First-principles data

When La₃Li₃Sb₄ (space group No. 220) is calculated with DFT-r2SCAN, the unit cell volume (40 atoms) is 1020 Å³.
We ran DFT-r2SCAN on KAg₃Au₂ (space group No. 191) and found that its unit cell volume is 130.3 Å³ and its number of atoms in the cell is 6.